Simulation summary

InAlSb2 (P3m1) / WC / hole mass (harmonic mean over directions): 0.085 m_e
rocksalt sodium fluoride (Fm-3m), at 4.5 GPa / mBJ (remark: doubtful) / hole mass (harmonic mean over directions): 3.972 m_e
BaAg2S2 (I4/mmm) / r2SCAN+rVV10 / hole mass (harmonic mean over directions): 0.953 m_e
Tl2CdCl4 (I4/mmm), on the lattice of Cs2CdCl4 / r²SCAN (remark: doubtful) / hole mass (harmonic mean over directions): 1.510 m_e
α-germanium telluride (R3m), +1.6% (0001) biaxial strain, out-of-plane dimension fixed / PBE / hole mass (harmonic mean over directions): 0.288 m_e; vs observed: GeTe (R3m): hole mass = 0.3 m_e (2e+20 carriers per cm³, density-of-states)
RbNa3Br4 (Pm-3m) / PBEsol / hole mass (harmonic mean over directions): 1.023 m_e / shear modulus (Hill average): 9.78 GPa / Young's modulus (Hill average): 25.00 GPa / highest zone-centre vibration of the computed cell: 163.8 cm⁻¹ / energy of mixing from NaBr and RbBr in the Fm-3m structure: 69.75 meV/atom / Poisson's ratio (Hill average): 0.279
antifluorite Rb2Te (Fm-3m) / PBE (remark: doubtful) / hole mass (harmonic mean over directions): 2.399 m_e
zincblende aluminum phosphide / LDA / hole mass (harmonic mean over directions): 0.346 m_e